Computed values

According to the Bethe-Salpeter equation (on r²SCAN's bands, from G0W0's gap), rhombohedral Rb7Na3Er4(IO3)F21 [R3m, No. 160] (remark: 4f levels left out) has a calculated E_opt (lowest bright exciton, QP gap from G0W0) of 6.08 eV.